{"formula": "BaNiPF", "sg": "P4/nmm, No. 129", "case": "-0.8% equibiaxial strain in (001)", "xc": "BEEF-vdW", "density of states within about 0.2 eV of the Fermi level [states/eV per atom]": 0.434, "energy relative to the unstrained cell [meV/atom]": 0.819, "mean in-plane stress, positive in tension [GPa]": -0.753}
{"formula": "Co6GeSi(001)", "sg": "Pmmn, No. 59", "case": "slab: large", "xc": "RPBE", "adsorption energy of O by RPBE [eV]": 0.27}
{"formula": "In2AsP", "sg": "P-4m2", "case": "(112) surface, ending in In2AsP over In2AsP", "xc": "r2SCAN+rVV10", "tensile surface stress averaged over directions [N/m]": 0.5}
{"formula": "BiSb3S2Se4", "sg": "Pm, No. 6", "xc": "rVV10", "hole mass (harmonic mean over directions) [m_e]": 0.485, "shear modulus (Hill average) [GPa]": 19.82, "Young's modulus (Hill average) [GPa]": 49.48, "highest zone-centre vibration of the computed cell [cm⁻¹]": 237.9, "energy of mixing from Sb2SSe2 and Bi2SSe2 in the R3m structure [meV/atom]": 1.721, "Poisson's ratio (Hill average)": 0.249}
{"formula": "RbCr2F12 (rubidium chromium fluoride)", "sg": "P1, No. 1", "xc": "r2SCAN+U+rVV10", "mean Bader charge (Rb) [e]": 0.94, "mean Bader charge (Cr) [e]": 2.54, "mean Bader charge (F) [e]": -0.50}
{"formula": "RbCoNpS3 (rubidium cobalt neptunium sulfide)", "sg": "P2_1/m, No. 11", "xc": "r2SCAN+rVV10", "net moment [μB/atom]": 0.00}
{"formula": "Ac4Cu3MnO12 (actinium copper manganese oxide)", "sg": "Im-3m, No. 229", "xc": "r2SCAN+U", "remark": "has imaginary modes", "most imaginary phonon frequency [cm-1]": -35}
{"formula": "Cr4O2SeS", "sg": "Pm, No. 6", "xc": "r2SCAN", "mean Bader basin volume (Cr) [Å³]": 11.7, "mean Bader basin volume (O) [Å³]": 12.0, "mean Bader basin volume (Se) [Å³]": 24.6, "mean Bader basin volume (S) [Å³]": 22.7}
{"formula": "Rb2PbHf3O8 (rubidium lead hafnium oxide)", "sg": "R3m, No. 160", "xc": "r2SCAN + spin-orbit coupling", "r2SCAN gap with the coupling [eV]": 3.96}
{"formula": "P212121 KAs(001) on P4mm BaTiO3(100)", "xc": "r2SCAN+rVV10", "work of separation [J/m²]": 0.77, "shortest distance across [Å]": 2.62, "interface dipole [eV]": -2.25}
{"formula": "P-3m1 Ta2C(10-10) on R-3c Ga2O3(10-11)", "xc": "r2SCAN+rVV10 with HSE06 band edges", "remark": "this method failed a lab check: a barrier's change between two metals on one substrate", "electron barrier [eV]": 0.35, "hole barrier [eV]": 4.29}
{"formula": "Ti-V-In compound Ti6VIn", "sg": "R-3m, No. 166", "xc": "r2SCAN", "site moments (V) [μB]": -2.08, "site moments (In) [μB]": -0.08}
{"formula": "LaZrFe2Ge2C", "sg": "Cm, No. 8", "xc": "r2SCAN", "mean Bader basin volume (La) [Å³]": 20.0, "mean Bader basin volume (Zr) [Å³]": 15.1, "mean Bader basin volume (Fe) [Å³]": 12.8, "mean Bader basin volume (Ge) [Å³]": 21.5, "mean Bader basin volume (C) [Å³]": 13.8}
{"formula": "Sc-Ru-Cu compound Sc4RuCu2", "sg": "R-3m, No. 166", "xc": "r2SCAN", "interband ε2 (3 eV)": 11, "interband ε2 (5 eV)": 7.5}
{"formula": "SrCo3P2", "sg": "C2/m", "xc": "r2SCAN", "volume [Å³/atom]": 14.7}
{"formula": "Ni2Pt5Cu2", "sg": "C2/m", "xc": "r2SCAN + spin-orbit coupling", "spin magnetisation [T]": 0.30}
{"formula": "Nb-V-Ru compound Nb2V3Ru", "sg": "R-3m, No. 166", "xc": "r2SCAN", "quadrupole coupling size (V) [MHz]": 1.66, "highest NQR line (V) [MHz]": 0.354, "field gradient Vzz (Ru) [×10²¹ V/m²]": 1.65, "field gradient's asymmetry (Ru)": 0.00, "quadrupole coupling size (Ru) [MHz]": 18.3, "highest NQR line (Ru) [MHz]": 5.50}
{"formula": "Pr2Fe3CoGe4", "sg": "P-4m2", "xc": "PBEsol+DMFT at 600 K with a fixed double counting", "remark": "4f levels left out", "magnetic ions' share of the states at the poorer edge of the gap by DMFT, taken as 0 if there is no gap or a wide band sets it [%]": 0.00}
{"formula": "Ba2InO3Cl", "sg": "P4/nmm, No. 129", "case": "mobile electrons", "xc": "HSE06 + spin-orbit coupling", "highest power factor over relaxation time (300 K) [×10¹⁰ W/(m K² s)]": 2.7, "highest power factor over relaxation time (600 K) [×10¹⁰ W/(m K² s)]": 8.3, "highest power factor over relaxation time (900 K) [×10¹⁰ W/(m K² s)]": 16}
{"formula": "La3YSc4O12 (lanthanum yttrium scandium oxide)", "sg": "Pm, No. 6", "xc": "r2SCAN", "electron density of states mass [m_e]": 1.7, "effective density of conduction states at 300 K [per cm³]": 5.8e+19, "distance to the next conduction band [eV]": 0.26, "hole mass [m_e]": 3.3, "hole density of states mass [m_e]": 6.2, "effective density of valence states at 300 K [per cm³]": 3.9e+20}
{"formula": "Ag8P (silver phosphide)", "sg": "I4/mmm, No. 139", "case": "(110) face, 12.1 Å thick film", "xc": "r2SCAN", "work function [eV]": 4.26}
{"formula": "CaCdO2", "sg": "P4/nmm", "xc": "LDA", "energy of formation [eV/atom]": -2.35}
{"formula": "SmTi4N6 (samarium titanium nitride)", "sg": "Cmcm, No. 63", "xc": "r2SCAN", "density [g/cm³]": 6.01, "energy above competing phases [meV/atom]": -30, "states at Fermi level [per eV per atom]": 0.16}
{"formula": "ScTiV2O6 (scandium titanium vanadium oxide)", "sg": "R3, No. 146", "xc": "r2SCAN+U", "elastic constant (C15) [GPa]": 2.3}